Q: What does PBEsol+D3 give for CH6N4O4 (P21/c) (at 4 GPa) (remark: doubtful)?
A: The hole effective mass (harmonic mean over directions) is 1.843 mₑ.

Task: estimate the DFT (PBEsol) result for a Ni_Pb center in rock-salt PbTe (1/16 substitution).
Answer: theoretical energy gap between occupied and unoccupied states 0.165 eV

Q: What does r2SCAN meta-GGA give for C54 Ge₂Ti (Fddd, No. 70)?
A: The rms vibrational amplitude of Ti in the a direction at 298 K is 0.063 Å, the rms displacement of Ti along the b axis at 298 K is 0.069 Å, the rms thermal displacement of Ti atoms parallel to c at 298 K is 0.061 Å, the rms vibrational amplitude of Ge in the a direction at 298 K is 0.077 Å, the rms displacement of Ge along the b axis at 298 K is 0.082 Å and the rms thermal displacement of Ge atoms parallel to c at 298 K is 0.068 Å.

Task: estimate the r2SCAN+rVV10 result for Ag₈Hg₄MoSe₁₆Sn₃ (Cm, No. 8).
Answer: E_f -0.23 eV/atom

Task: estimate the r2SCAN meta-GGA result for MgMn₂Zr₃ (P4/mmm, No. 123).
Answer: Zr 4d PDOS per atom integrated over occupied states 3.4, centroid of the occupied Zr 4d PDOS (E_F = 0) -1.62 eV, Mn 3d PDOS per atom integrated over occupied states 5.5 and centroid of the occupied Mn 3d PDOS (E_F = 0) -2.93 eV

Q: What does r2SCAN meta-GGA give for RbCdSbBr2Cl4 (C2)?
A: The highest phonon frequency at q = 0 for the cell used in the calculation is 233.0 cm-1 and the alloy formation enthalpy from the P312 parent compounds RbCdSbCl₆ and RbCdSbBr₆ is -1.554 meV/atom.

Task: estimate the r2SCAN+U result for Ba₂MoNdO₆ (C2/m, No. 12).
Answer: max. spin moment in a sphere (excl. 4f moments) 0.52 μB

Task: estimate the r2SCAN meta-GGA result for the dilute limit of Sn doping in Ga₃Hf₂ (Fdd2, No. 43) (remark: it replaces Ga; with a chemical potential of -0.39 eV for the replaced atom).
Answer: E_sol relative to the pure solute element 0.38 eV

Q: What does r2SCAN meta-GGA give for NaRh₆Si₄ (P-6m2, No. 187)?
A: The PDOS(E_F) of rhodium 4d orbitals per eV per atom of Rh is 0.47 and the PDOS(E_F) of silicon 3p orbitals per eV per atom of Si is 0.099.

Task: estimate the r2SCAN+U result for MoNiO₆Ti (Pbcn, No. 60).
Answer: V/N 10.6 A^3/atom

Q: What does r2SCAN meta-GGA give for AuBa₄Pd (P4/mmm, No. 123)?
A: The product of resistivity and electron mean free path along the least favourable axis is 29.5 ×10⁻¹⁶ Ω m².

Task: estimate the r2SCAN meta-GGA result for MoPt₂ (Cmcm, No. 63).
Answer: product of resistivity and electron mean free path along the least favourable axis 13.0 ×10⁻¹⁶ Ω m²

Q: What does r2SCAN+U give for Al₂CoF₉ (C2/m, No. 12)?
A: The average volume of cobalt atoms by Bader partitioning is 7.0 Å3, the average volume of aluminum atoms by Bader partitioning is 3.0 Å3 and the average volume of fluorine atoms by Bader partitioning is 14.2 Å3.

Task: estimate the r2SCAN with HSE06 band edges result for a F_O center in F₂Ge₂Ho₃LiO₈ (C2/c, No. 15) (Wyckoff position 8f (0.23, 0.41, 0.67), at the chemical potential limit most favorable to the defect).
Answer: formation energy with the Fermi level at midgap 0.62 eV

Task: estimate the r2SCAN+U result for layered LiO₂V (R-3m, No. 166).
Answer: ρ 4.17 g/cm3 and ΔE vs. competing phases -26 meV/atom
When it is measured, the density is 4.4 g/cm³.

Task: estimate the MACE-MPA-0 (machine-learned potential) result for AsBa₄I₅ (Immm, No. 71).
Answer: V/N 47.6 A^3/atom

Q: What does r2SCAN meta-GGA give for Al₈Cu₆LaO₂₄Tl (Pm-3, No. 200)?
A: The modulus of rigidity is 138 GPa and the Young's modulus of elasticity is 345 GPa.

Q: What does r2SCAN+rVV10 give for R-3m Sb(0001) on Ibam Ba2ZnSb2(010) (remark: this method failed a lab check: work of separation)?
A: The work of separation is 0.49 J m⁻².

Task: estimate the r2SCAN meta-GGA result for MgScY (I4mm, No. 107).
Answer: Re(ε) at 633 nm -0.67 and imaginary part of the dielectric function at 633 nm 22

Q: What does r2SCAN meta-GGA give for CoLa₆PtRh₂ (R3, No. 146) (remark: metallic, and in good metals electrons carry most of the heat)?
A: The ratio of bulk to shear moduli (K/G) is 3.10, the P-wave velocity V_P is 2.97 km/s, the transverse elastic wave velocity v_t is 1.41 km/s, the average sound velocity is 1.59 km/s, the Debye temp. is 153 K and the amorphous limit of the lattice thermal conductivity is 0.34 W/(m K).

Q: What does MACE-MPA-0 (machine-learned potential) give for Ta3Pd2Zn (P4mm) (remark: without LO-TO splitting)?
A: The highest optical phonon frequency at Γ is 192 cm-1.

Task: estimate the r2SCAN meta-GGA result for Y6Mg23Bi (Fm-3m).
Answer: V/N 24.8 A^3/atom

Q: What does r2SCAN+rVV10 give for the TiN(100)/Ca(100) interface, fit 2?
A: The work of separation is 1.14 J m⁻², the d_min (film–substrate) is 2.42 Å and the Φ(TiN) − Φ(Ca) is 0.0361 eV.

Q: What does r2SCAN+rVV10 give for CdHgSTe (R3m, No. 160)?
A: The Hg 5d PDOS per atom integrated over occupied states is 10, the centroid of the occupied Hg 5d PDOS (E_F = 0) is -7.13 eV, the Cd 4d PDOS per atom integrated over occupied states is 10, the centroid of the occupied Cd 4d PDOS (E_F = 0) is -8.92 eV, the Te 5s PDOS per atom integrated over occupied states is 1.9 and the centroid of the occupied Te 5s PDOS (E_F = 0) is -11.35 eV.